{"compound": "NbIr2B2", "space_group": "Cc", "method": "GGA-PBE", "cell volume (Z = 4) [Å³]": 233.8}
{"compound": "GaAl2Sb3", "space_group": "P-3m1", "method": "PET-OMat-S (machine-learned potential)", "cell volume [Å³]": 287.3, "number of atoms in the cell": 12, "volume per atom [Å³]": 23.94}
{"compound": "Co4Ta2Si3Ge", "space_group": "Amm2", "method": "GGA-PBEsol", "cell volume (20 atoms) [Å³]": 253.2}
{"compound": "Mg2HfTiO6", "space_group": "R3", "method": "r²SCANh", "cell volume (hexagonal axes) [Å³]": 322.5, "number of formula units Z": 3}
{"compound": "Bi3S4Br", "space_group": "C2/m", "method": "r²SCAN+rVV10", "cell volume [Å³]": 402.2, "number of atoms in the cell": 16}
{"compound": "CuTe", "space_group": "Fm-3m", "method": "GGA-PBE", "cell volume [Å³]": 165.3, "number of atoms in the cell": 8}
{"compound": "SnCSi", "space_group": "Imm2", "method": "DFT-LDA", "cell volume [Å³]": 195.9, "number of formula units Z": 4}
{"compound": "CaCu", "space_group": "P6_3/mmc", "method": "HSE", "cell volume (8 atoms) [Å³]": 220.5}
{"compound": "Si2N2ICl", "space_group": "Pc", "method": "GGA-PBE", "cell volume (12 atoms) [Å³]": 263.5}
{"compound": "PrRh2Si2", "space_group": "I4/mmm", "method": "r²SCAN", "cell volume [Å³]": 171.6, "number of atoms in the cell": 10}
{"compound": "Ti2PN", "space_group": "P6_3/mmc", "method": "r²SCAN", "cell volume (8 atoms) [Å³]": 97.04}
{"compound": "CaCuIn5", "space_group": "P4/mmm", "method": "r²SCAN", "cell volume [Å³]": 165.3, "number of atoms in the cell": 7, "volume per atom [Å³]": 23.61}